* Al4InP5 (space group I-4, No. 82): HLE17 (remark: doubtful) mean electron effective mass 0.40 electron masses
* O6Ru2Sr (space group P63/mcm, No. 193): r²SCAN mean electron effective mass 4.70 electron masses
* FMn6O11 (space group Cm, No. 8): r2SCAN+U mean electron effective mass 0.74 electron masses
* Br6HgNa2Pb (space group R3, No. 146): r2SCAN+rVV10 mean electron effective mass 0.97 electron masses
* Co6F7O5 (space group P1, No. 1): r2SCAN+U mean electron effective mass 3.20 electron masses
* CuO4W (space group P-1, No. 2): r²SCAN mean electron effective mass 21.00 electron masses
* NiH6I2 (space group C2/m): r2SCAN+rVV10 mean electron effective mass 1.30 electron masses
* C4H6N4O3S2 (space group P-1, No. 2), at 6 GPa: HSE06+D3(BJ) mean electron effective mass 2.09 electron masses
* Al3AsSb2 (space group P3m1, No. 156): PBEsol mean electron effective mass 0.10 electron masses
* C12H8FeN10 (space group C2/m, No. 12): r2SCAN+rVV10 mean electron effective mass 5.90 electron masses
* hexagonal Na3Sb (space group P63/mmc, No. 194): r2SCAN+rVV10 mean electron effective mass 0.13 electron masses
* C4HgN4SSe3Zn (space group P1, No. 1): TASK mean electron effective mass 3.29 electron masses
* I4Li2Mg (space group Imma, No. 74): PBEsol mean electron effective mass 0.43 electron masses
* UBi2O6 (space group P-3m1): r²SCAN mean electron effective mass 3.50 electron masses
* CO2 phase I, at 0.5 GPa: v2-sregTM mean electron effective mass 0.71 electron masses
* C3H9ClSi (space group P21/m, No. 11), +3% isotropic strain within the (100) plane: r2SCAN+D3(BJ) mean electron effective mass 0.54 electron masses
* W3Se3S2Te (space group Cm): rev-vdW-DF2 mean electron effective mass 0.59 electron masses
* Se3TaV (space group C2/m, No. 12): r2SCAN+rVV10 mean electron effective mass 1.20 electron masses
* KSSbSe (space group P-1, No. 2): r2SCAN+rVV10 mean electron effective mass 0.40 electron masses
* Ca2Cl6LiTl (space group R3, No. 146): r2SCAN+rVV10 mean electron effective mass 1.10 electron masses
* LiPS4Zn (space group I-4, No. 82): r²SCAN mean electron effective mass 1.30 electron masses
* ScSbO4 (space group I41/a): r²SCAN mean electron effective mass 0.46 electron masses
* Rb2KYBr6 (space group P21/c): r2SCAN+rVV10 mean electron effective mass 6.70 electron masses
* CmSbBr6 (space group C2, No. 5): r2SCAN+rVV10 mean electron effective mass 48.00 electron masses